First-principles data

Within rVV10, TiSnPtS6 in P3m1 is found to have a cell volume of 188.6 Å³, a number of atoms in the cell of 9 and a volume per atom of 20.96 Å³. Within r2SCAN-L, TiMoPd in P4/nmm is found to have a unit-cell volume of 93.96 Å³ and a number of atoms in the cell of 6. Within optB88-vdW, GaAlN2 in R3m is found to have a volume of the conventional unit cell (hexagonal axes) of 135.0 Å³ and a number of formula units Z of 3. Within DFT-r2SCAN, ThRh2Si2 in I4/mmm is found to have a cell volume (Z = 2) of 170.5 Å³. Within MACE-MPA-0 (machine-learned potential), MgCd5S3Te3 in P3m1 is found to have a cell volume V of 373.2 Å³ and a number of formula units Z of 1. Within DFT-HSE06, Hf2TiRh9 in P-3m1 is found to have a conventional cell volume of 174.1 Å³ and a number of formula units Z of 1. Sc4HfZrSi2O14 in Cm was studied in DFT-PBE, where its cell volume V (44 atoms) equals 587.9 Å³. LaAlO3 in Imma was studied in PET-MAD-S 1.6 (machine-learned potential), where its unit cell volume equals 216.0 Å³ and its number of formula units Z equals 4. Within DFT-PBEsol, CdHgS2 in Cm is found to have a volume of the unit cell (24 atoms) of 603.3 Å³. MgSnO2 in Imma was studied in SevenNet-0+D3(BJ) (machine-learned potential), where its unit-cell volume equals 263.9 Å³ and its number of atoms in the cell equals 16. Within DFT-r2SCAN, Cd4ZnS3Se2 in R3m is found to have a volume of the conventional unit cell (hexagonal axes) of 767.1 Å³ and a number of atoms in the cell of 30. Bi2O2BrI in P4mm was studied in PBEsol+D3(BJ) (remark: doubtful: it relaxed to a cell whose proportions differ from the given one's by over 8%), where its unit-cell volume equals 127.2 Å³, its number of atoms in the cell equals 6 and its volume per atom equals 21.20 Å³. Within DFT-r2SCAN, InAl3(BO3)4 in R32 is found to have a unit cell volume (hexagonal axes, 60 atoms) of 527.4 Å³. Within r2SCAN+rVV10, Cs6RbSiAs7S15 in P1 is found to have a unit cell volume (Z = 1) of 925.2 Å³. Within DFT (LDA), wurtzite AlAs is found to have a volume of the conventional unit cell (4 atoms) of 90.52 Å³ and a volume per atom of 22.63 Å³. Within rev-vdW-DF2, NbWSe4 in P-3m1 is found to have a cell volume V (12 atoms) of 255.5 Å³. TiZr3S6Se2 in R-3m was studied in r2SCANh, where its conventional cell volume (hexagonal axes) equals 843.8 Å³, its number of atoms in the cell equals 36 and its volume per atom equals 23.44 Å³. α-cristobalite SiO2 in P41212 was studied in DFT-r2SCAN, where its unit cell volume (12 atoms) equals 171.8 Å³. Within PET-OMat-S (machine-learned potential), Zn2GeSiN4 in P21 is found to have a unit cell volume (16 atoms) of 178.2 Å³. Sc4SnSe2S in Imma was studied in DFT-r2SCAN, where its unit cell volume equals 674.6 Å³ and its number of atoms in the cell equals 32. Cd3MgSSe3 in P3m1 was studied in WC, where its unit cell volume equals 213.6 Å³ and its number of formula units Z equals 1. gamma-ZrH in P42/mmc was studied in DFT-r2SCAN, where its unit-cell volume equals 52.43 Å³, its number of formula units Z equals 2 and its volume per atom equals 13.11 Å³. Within DFT-PBEsol, Sc3GaN4 in Cm is found to have a volume of the unit cell of 203.7 Å³ and a number of formula units Z of 2. Ba2TiRuO6 in Fm-3m was studied in DFT-r2SCAN, where its volume of the conventional unit cell equals 510.9 Å³, its number of formula units Z equals 4 and its volume per atom equals 12.77 Å³.